First-principles data

* GaSc [Pm$\bar{3}$m]: r2SCAN meta-GGA cell volume V (Z = 1) 37.34 Å³
* Cd$_7$S$_2$Se$_5$ [R$\bar{3}$m]: DFT (PBE) cell volume V (hexagonal axes) 961.4 Å³, number of atoms in the cell 42
* Au$_2$InLu [Fm$\bar{3}$m]: r2SCAN meta-GGA cell volume V (Z = 4) 323.2 Å³, volume per atom 20.20 Å³
* InPd$_2$Sb [Pmn2$_1$]: PET-OMAD-S (machine-learned potential) cell volume V (Z = 2) 151.6 Å³, volume per atom 18.95 Å³
* AlB2-type HfB2 [P6/mmm]: TM cell volume V 29.19 Å³, number of formula units Z 1
* Th6Mn23-type Fe$_{23}$Lu$_6$: r2SCAN+rVV10 cell volume V (Z = 4) 1679 Å³
* CeMn2Si2 [I4/mmm]: DFT (PBEsol) cell volume V 155.5 Å³, number of formula units Z 2, volume per atom 15.55 Å³
* Be$_4$Ge$_4$Hf$_3$Sc [P$\bar{6}$m2]: DFT (PBEsol) cell volume V 174.7 Å³, number of formula units Z 1
* Cl$_4$K$_2$O$_2$Ru [I4/mmm]: r2SCAN meta-GGA cell volume V (18 atoms) 424.4 Å³
* Ge$_2$HfSi$_2$Ti [C2]: DFT (PBE) cell volume V (12 atoms) 194.0 Å³
* PdPt3 [Pm-3m]: EAM (force field) cell volume V 59.63 Å³, number of atoms in the cell 4
* GdO$_9$Os$_3$ [P2$_1$/m]: r2SCAN meta-GGA cell volume V (26 atoms) 310.7 Å³
* CaCo$_2$GaY [Imm2]: TM cell volume V 180.1 Å³, number of atoms in the cell 10
* Mg$_7$Ni$_4$O$_{17}$V$_4$ [P1]: HSE06 hybrid DFT cell volume V (32 atoms) 312.3 Å³
* AlC$_3$Ge$_2$NSi [Pm]: r2SCAN meta-GGA cell volume V (8 atoms) 89.79 Å³, volume per atom 11.22 Å³
* Ag$_2$AlGaSe$_6$Zn$_2$ [P1]: BEEF-vdW cell volume V 305.9 Å³, number of formula units Z 1
* Zr3SnO8 [R-3]: r2SCAN+rVV10 cell volume V (hexagonal axes, Z = 3) 414.8 Å³
* Cd5ZnSTe5 [P3m1]: DFT (PBEsol) cell volume V 377.3 Å³, number of formula units Z 1, volume per atom 31.44 Å³
* Ba$_2$CdO$_6$W [R3]: HSE06 hybrid DFT cell volume V (hexagonal axes) 481.8 Å³, number of formula units Z 3, volume per atom 16.06 Å³
* 211 MAX phase AlCZr$_2$: r2SCAN meta-GGA cell volume V 139.1 Å³, number of atoms in the cell 8
* CuNi [Cmmm]: MACE-MPA-0 (machine-learned potential) cell volume V 45.86 Å³, number of formula units Z 2, volume per atom 11.46 Å³
* B$_2$HfZr [P4/mmm]: optB88-vdW cell volume V (4 atoms) 57.96 Å³
* BeFH [C2/m]: r2SCAN+rVV10 cell volume V (48 atoms) 554.4 Å³
* Hf$_2$Mg$_3$Sb$_8$SrZr$_2$ [C2/m]: DFT (PBEsol) cell volume V 832.1 Å³, number of atoms in the cell 32, volume per atom 26.00 Å³
* BiInN$_3$Sc [I4mm]: PET-MAD-S 1.6 (machine-learned potential) cell volume V 164.7 Å³, number of atoms in the cell 12
* Mo$_2$Si$_6$V [C222]: DFT (PBEsol) cell volume V 233.6 Å³, number of formula units Z 2
* MgO$_6$Zn$_5$ [R3]: DFT (PBE) cell volume V (hexagonal axes, Z = 3) 442.8 Å³
* Ca8Rh [Fm-3m]: r2SCAN+SOC cell volume V 1409 Å³, number of formula units Z 4
* NiScSi$_2$ [Cmcm]: r2SCAN meta-GGA cell volume V 235.5 Å³, number of formula units Z 4
* PdAuO2 [P2/m]: HSE06 hybrid DFT cell volume V (4 atoms) 54.72 Å³, volume per atom 13.68 Å³
* GaIn$_5$Se$_6$ [Cm]: PET-OMAD-S+D3(BJ) (machine-learned potential) cell volume V (24 atoms) 637.3 Å³, volume per atom 26.55 Å³
* Ag$_2$Mn$_3$ [I4/mmm]: HISS cell volume V 185.6 Å³, number of formula units Z 2